DFT results

According to HSE06, Cs4HClF2 in P2/m has a calculated band gap of 4.4 eV.